At the r2SCAN meta-GGA level, Ca₂Mg(CO₃)₃ [P31c, trigonal] shows a vibrational entropy S_vib at T = 50 K of 15 J/(mol K), a vibrational entropy S_vib at T = 100 K of 61 J/(mol K), a vibrational entropy S_vib at T = 200 K of 164 J/(mol K), a vibrational entropy S_vib at T = 298 K of 248 J/(mol K), a vibrational entropy S_vib at T = 600 K of 438 J/(mol K) and a vibrational entropy S_vib at T = 1000 K of 606 J/(mol K).